Crystal & Symmetry & Method & Result \\
\hline
ScZn5 & C2/m & r²SCAN & product of resistivity and electron mean free path along the least favourable axis 14.9 ×10⁻¹⁶ Ω m² \\
Mo9Se11 & P6_3/m & r²SCAN & product of resistivity and electron mean free path along the least favourable axis 168 ×10⁻¹⁶ Ω m² \\
SrAuIn & P-6m2 & r²SCAN & product of resistivity and electron mean free path along the least favourable axis 14.8 ×10⁻¹⁶ Ω m² \\
Pd6CuSb & C2/m & r²SCAN & product of resistivity and electron mean free path along the least favourable axis 16.6 ×10⁻¹⁶ Ω m² \\
Ga9Rh2Sc3 & Immm & r²SCAN & product of resistivity and electron mean free path along the least favourable axis 27.0 ×10⁻¹⁶ Ω m² \\
La4Ni3Si & Pmm2 & r²SCAN & product of resistivity and electron mean free path along the least favourable axis 30.3 ×10⁻¹⁶ Ω m² \\
YNiCu2Ga4 & R-3m & r²SCAN & product of resistivity and electron mean free path along the least favourable axis 21.5 ×10⁻¹⁶ Ω m² \\
AsAuLa & P3m1 & r²SCAN & product of resistivity and electron mean free path along the least favourable axis 22.3 ×10⁻¹⁶ Ω m² \\
LaRh4Zn8 & I4/mmm & r²SCAN & product of resistivity and electron mean free path along the least favourable axis 30.9 ×10⁻¹⁶ Ω m² \\
La2Sn & Pnma & r²SCAN & product of resistivity and electron mean free path along the least favourable axis 43.0 ×10⁻¹⁶ Ω m² \\
AlAuCaGa & Cmc2_1 & r²SCAN & product of resistivity and electron mean free path along the least favourable axis 23.7 ×10⁻¹⁶ Ω m² \\
Al3Fe4Ge & P4/mmm & r²SCAN & product of resistivity and electron mean free path along the least favourable axis 18.6 ×10⁻¹⁶ Ω m² \\
Ac3Fe2O9Zn & P-3m1 & r2SCAN+U & product of resistivity and electron mean free path along the least favourable axis 54.3 ×10⁻¹⁶ Ω m²; charge-current spin polarization Pj 100 % \\
CLa & C2/m & r2SCAN+rVV10 & product of resistivity and electron mean free path along the least favourable axis 32.3 ×10⁻¹⁶ Ω m² \\
FeLaNi2 & R-3m & r²SCAN & product of resistivity and electron mean free path along the least favourable axis 58.1 ×10⁻¹⁶ Ω m² \\
Co4MgSn6 & I-42m & r²SCAN & product of resistivity and electron mean free path along the least favourable axis 35.3 ×10⁻¹⁶ Ω m² \\
TbRu2Si2 & I4/mmm & r²SCAN & product of resistivity and electron mean free path along the least favourable axis 16.4 ×10⁻¹⁶ Ω m² \\
Nb4CoNi & I422 & r²SCAN & product of resistivity and electron mean free path along the least favourable axis 12.3 ×10⁻¹⁶ Ω m² \\
Ni14WZn & P4/mmm & r²SCAN & product of resistivity and electron mean free path along the least favourable axis 21.5 ×10⁻¹⁶ Ω m²; charge-current spin polarization Pj 38 % \\
BaGaGe2Pd & I-4m2 & r²SCAN & product of resistivity and electron mean free path along the least favourable axis 32.8 ×10⁻¹⁶ Ω m² \\
AlGaHfZn & Pmmm & r²SCAN & product of resistivity and electron mean free path along the least favourable axis 14.8 ×10⁻¹⁶ Ω m² \\
La2MgNY & P4/mmm & r2SCAN+rVV10 & product of resistivity and electron mean free path along the least favourable axis 20.4 ×10⁻¹⁶ Ω m² \\
GaNiPtSc & P-6m2 & r²SCAN & product of resistivity and electron mean free path along the least favourable axis 17.9 ×10⁻¹⁶ Ω m² \\
Ag3Br2F6Ge & C2/m & r²SCAN & product of resistivity and electron mean free path along the least favourable axis 90.7 ×10⁻¹⁶ Ω m²; charge-current spin polarization Pj -32 % \\
Ba2IN2 & C2/c & r2SCAN+rVV10 & product of resistivity and electron mean free path along the least favourable axis 935 ×10⁻¹⁶ Ω m² \\
Ca5GeZn4 & P4/mmm & r²SCAN & product of resistivity and electron mean free path along the least favourable axis 19.9 ×10⁻¹⁶ Ω m² \\
CuGe3Ir4Y2 & P-4m2 & r²SCAN & product of resistivity and electron mean free path along the least favourable axis 31.2 ×10⁻¹⁶ Ω m² \\
CuNiTe4 & C2/m & r²SCAN & product of resistivity and electron mean free path along the least favourable axis 24.3 ×10⁻¹⁶ Ω m² \\
CaAu2Si2 & P4/nmm & r²SCAN & product of resistivity and electron mean free path along the least favourable axis 18.2 ×10⁻¹⁶ Ω m² \\
C14 Co3Mo2Si & - & r²SCAN & product of resistivity and electron mean free path along the least favourable axis 14.5 ×10⁻¹⁶ Ω m²; charge-current spin polarization Pj 2 % \\
La2NiPt3Ga4 & P-4m2 & r²SCAN & product of resistivity and electron mean free path along the least favourable axis 39.1 ×10⁻¹⁶ Ω m² \\
Ba2Pt4InAs3 & P-4m2 & r²SCAN & product of resistivity and electron mean free path along the least favourable axis 48.6 ×10⁻¹⁶ Ω m² \\